Computed values

## Sn2InNi4Sb [#25]
PBEsol results
unit cell volume (Z = 1): 127.8 Å³
volume per atom: 15.97 Å³

## Hg2PbSSe2 [P3m1]
r2SCAN results
unit cell volume: 376.7 Å³
number of atoms in the cell: 12
volume per atom: 31.39 Å³

## Zn2Cd4Se2Te3S [#1]
MACE-MPA-0 (machine-learned potential) results
unit-cell volume: 361.2 Å³
number of formula units Z: 1
volume per atom: 30.10 Å³

## InS [#221]
PET-MAD-S 1.6 (machine-learned potential) results
unit cell volume (Z = 1): 41.11 Å³

## Cd3Ni2Mn3O8 [C222]
r2SCAN+U results
unit cell volume (Z = 2): 363.5 Å³

## SnNiAg2 [#225]
SevenNet-0 (machine-learned potential) results
cell volume (16 atoms): 277.9 Å³
volume per atom: 17.37 Å³

## NaO [#136]
r2SCAN results
conventional cell volume (8 atoms): 114.7 Å³
volume per atom: 14.34 Å³

## PtLi2TeO6 [#34]
r2SCAN results
cell volume (20 atoms): 208.6 Å³

## Au2NpGe2 [#139]
MACE-MPA-0 (machine-learned potential) results
remark: not the ground state
cell volume V (Z = 2): 203.2 Å³

## Ga4PtCsGe2 [#123]
r2SCAN results
cell volume: 187.4 Å³
number of atoms in the cell: 8
volume per atom: 23.42 Å³

## ordered SnS0.5Te0.5 [#38]
rev-vdW-DF2 results
unit cell volume: 225.9 Å³
number of atoms in the cell: 8

## TiCsFrCl6 [#216]
r2SCAN results
remark: doubtful: two programs disagree under PBEsol
cell volume: 1136 Å³
number of atoms in the cell: 36

## GaIn5P5As [#156]
PET-OMAD-S (machine-learned potential) results
cell volume V: 299.7 Å³
number of formula units Z: 1

## HgAuCsS2 [#67]
MACE-MPA-0 (machine-learned potential) results
volume of the conventional unit cell (20 atoms): 641.5 Å³

## cubic CsPbBr3 [Pm-3m]
PBEsol results
unit-cell volume (Z = 1): 203.1 Å³

## MnLaO4 [#141]
PBE results
conventional cell volume: 365.0 Å³
number of formula units Z: 4

## Ag2Bi2TeSCl4 [Amm2]
SevenNet-l3i5+D3(BJ) (machine-learned potential) results
cell volume: 499.1 Å³
number of atoms in the cell: 20

## NaIO2Cl2 [#63]
vdW-DF2 results
unit-cell volume: 527.7 Å³
number of formula units Z: 4

## ordered Hg0.2Mg0.4Zn0.4S0.2Te0.8 [#1]
r2SCAN results
unit-cell volume: 590.1 Å³
number of atoms in the cell: 20

## In3Au3N2As2 [#99]
PET-MAD-S 1.6 (machine-learned potential) results
unit cell volume: 197.5 Å³
number of atoms in the cell: 10

## hcp Ru
GFN1-xTB (tight binding) results
volume of the conventional unit cell: 28.12 Å³
number of atoms in the cell: 2

## Hg2C2P3N [#4]
r2SCAN+rVV10 results
unit cell volume: 348.7 Å³
number of atoms in the cell: 16
volume per atom: 21.79 Å³

## cubic TiLaO3 [#221]
WC results
cell volume V: 60.12 Å³
number of formula units Z: 1

## MnBi2VO6 [C2/c]
PBE+U results
unit cell volume: 518.8 Å³
number of atoms in the cell: 40